First-principles data

Ba<sub>4</sub>As<sub>2</sub>Te [P-4, no. 81] by a photovoltaic cell's simulation (drift-diffusion, with HSE06's gap and AMSET on r²SCAN's bands) => laser power converter efficiency at a wavelength of 638 nm 43.5 %, PV cell fill factor under monochromatic laser light at 638 nm 79 %, J<sub>sc</sub>/P<sub>in</sub> (638 nm laser) 479 mA/W, open-circuit photovoltage under laser excitation at 638 nm 1.15 V